DFT results

PET-OMat-S+D3(BJ) (machine-learned potential) run on InGaN2 (Pmn21) finished: volume of the conventional unit cell = 107.9 Å³, number of formula units Z = 2, volume per atom = 13.49 Å³
HSE run on F1 K1 O2 Se1 (P21/m, no. 11) finished: volume of the conventional unit cell = 194.1 Å³, number of formula units Z = 2